formula	symmetry	functional	result
CsLi2Cd2F7	Imm2, orthorhombic	r²SCAN + SOC	spin splitting of the valence band 0.00 meV; spin splitting ΔCB 0.00 meV
Ra3Sc2O5F2	I4/mmm	r²SCAN + SOC	spin splitting of the valence band 0.00 meV; coefficient α of the SOC-induced valence-band spin splitting 0.00 eV Å; spin splitting ΔCB 0.00 meV; k-linear conduction-band spin-splitting coefficient 0.00 eV Å